compound	symmetry	method	remark	result
Al4CoIrTi4	P-1, no. 2	hybrid DFT (HSE06)	doubtful: the cells may be in different spin or electronic states, so their differences needn't come from the stated change	unit cell volume 151.1 Å³; number of atoms in the cell 10
Sc4Cu3Ag3	Amm2	SG4	-	unit-cell volume (20 atoms) 343.0 Å³
CdSSe2TeZn3	Pmm2, no. 25	PET-MAD-S 1.6 (machine-learned potential)	-	unit-cell volume 197.7 Å³; number of formula units Z 1; volume per atom 24.72 Å³
B20 CoGe	-	DFT (r2SCAN)	-	volume of the unit cell 96.56 Å³; number of formula units Z 4
CoCr2Ga	Fm-3m, no. 225	PET-OMat-S (machine-learned potential)	-	volume of the unit cell 201.9 Å³; number of atoms in the cell 16; volume per atom 12.62 Å³
GeNi4Si3Zr3	Imm2, no. 44	DFT (r2SCAN)	-	volume of the conventional unit cell 315.5 Å³; number of atoms in the cell 22; volume per atom 14.34 Å³
Sr3UN4	Fmm2	DFT (r2SCAN)	-	unit cell volume 563.5 Å³; number of formula units Z 4
BaGa2Se5Sr	P-1, no. 2	DFT (r2SCAN)	-	cell volume 2167 Å³; number of formula units Z 8
half-Heusler CoSbTi	-	DFT (r2SCAN)	-	cell volume 200.5 Å³; number of formula units Z 4; volume per atom 16.71 Å³
Al2LaPtZn	I4mm, no. 107	SevenNet-l3i5 (machine-learned potential)	-	conventional cell volume (10 atoms) 202.5 Å³; volume per atom 20.25 Å³
W2Ru5Cu	Amm2	hybrid DFT (HSE06)	-	unit-cell volume (Z = 2) 218.2 Å³
CuKS	Pnma, no. 62	DFT (PBE)	-	unit cell volume (Z = 4) 365.3 Å³
N2SiZr4	Cmcm, no. 63	DFT (r2SCAN)	-	unit-cell volume 430.1 Å³; number of formula units Z 4; volume per atom 15.36 Å³
Ga3Ni12Ru	P4/mmm, no. 123	DFT (r2SCAN)	-	unit cell volume 178.9 Å³; number of formula units Z 1
Cu2SiO4	I41/amd	r2SCAN+U	-	unit cell volume (28 atoms) 287.0 Å³
CaLa2Zn3	P4/mmm, no. 123	DFT (r2SCAN)	-	unit cell volume 155.4 Å³; number of atoms in the cell 6; volume per atom 25.91 Å³
As2In5PSb2	C2/m, no. 12	PET-MAD-S 1.6 (machine-learned potential)	-	volume of the unit cell 492.7 Å³; number of atoms in the cell 20
LiPb3	I4/mmm	DFT (r2SCAN)	-	cell volume V 223.5 Å³; number of formula units Z 2
Mn5Pd	P-62m, no. 189	OFR2	-	cell volume (6 atoms) 66.15 Å³
BrOTl	P4/nmm, no. 129	r2SCAN+rVV10	-	volume of the unit cell (Z = 2) 121.9 Å³
AlB2-type NbB2	P6/mmm	WC	-	unit cell volume 27.32 Å³; number of atoms in the cell 3
BO6PdTa	P42/m, no. 84	DFT (r2SCAN)	-	unit cell volume (18 atoms) 167.9 Å³; volume per atom 9.330 Å³
kagome Fe3Sn2	-	DFT (r2SCAN)	-	conventional cell volume (hexagonal axes, Z = 6) 492.6 Å³
GaI3O9	P63, no. 173	DFT (PBE)	-	conventional cell volume (Z = 2) 402.2 Å³